With r2SCAN+rVV10, we obtain for PtAsS₄ [C2/m, no. 12] a C46 of -5.4 GPa. Calculations on PdIn₆ [P4/mmm, no. 123] with r²SCAN (remark: elastically unstable) yield a C11 of 74.8 GPa, a C12 of 42.6 GPa, a C13 of 39.7 GPa, a C33 of 67.4 GPa, a C44 of -9.0 GPa and a C66 of 16.4 GPa. Calculations on LaYCo₂O₆ [Pmc2₁, no. 26] with r2SCAN+U yield a C44 of 127 GPa, a C55 of 116 GPa and a C66 of 102 GPa. With r²SCAN, we obtain for Li₃Zn₂SbO₆ [C2/m, no. 12] a C44 of 40.9 GPa, a C55 of 45.8 GPa, a C66 of 82.9 GPa, a C15 of 29.4 GPa, a C25 of -25.0 GPa and a C35 of 1.5 GPa. Calculations on CoNiB [Fmmm, no. 69] with r²SCAN yield a C44 of 110 GPa, a C55 of 123 GPa and a C66 of 127 GPa. Calculations on Be₄B₆O₁₂Se [I4̄3m, no. 217] with r²SCAN yield a C11 of 354 GPa, a C12 of 130 GPa and a C44 of 163 GPa. With r²SCAN, we obtain for HfPd₅Sb [P4/mmm, no. 123] a C11 of 200 GPa, a C12 of 135 GPa, a C13 of 130 GPa, a C33 of 201 GPa, a C44 of 58.2 GPa and a C66 of 80.4 GPa. Calculations on Na₂Nb₄O₁₁ [Cc, no. 9] with r²SCAN yield a C44 of 79.4 GPa, a C55 of 56.0 GPa, a C66 of 23.9 GPa, a C15 of -13.7 GPa, a C25 of -10.0 GPa and a C35 of -17.9 GPa.